First-principles data

Formula, Symmetry, Theory, Remark, Result
Ag2 O5 Si2, Ccc2, r2SCAN meta-GGA, -, magnetic moment 0.00 μB/formula unit
Au1 Ba1 Zn1, P63/mmc, r2SCAN meta-GGA, -, magnetic moment per formula unit 0.00 μB
Co4 Mn1 Ta1, P3m1, r2SCAN meta-GGA, -, net moment per formula unit 9.40 μB
Cr1 S6 Sc1 Si2, P2/c, DFT (PBE), -, M_tot per f.u. 0.00 μB
Ca1 Se4 Tm2, P2/m, HSE06 hybrid DFT, 4f moments left out, magnetic moment 0.00 μB per formula unit
Mn3 S12 Sb4 Sm2, C2/m, MS2, in its own antiferromagnetic order; 4f moments left out, magnetic moment per formula unit 0.00 μB
KTl2ScCl6, Fm-3m, r2SCAN meta-GGA, -, magnetic moment 0.00 μB/formula unit
Ag1 F4 Y1, Pnma, r2SCAN meta-GGA, -, magnetic moment 0.00 μB per formula unit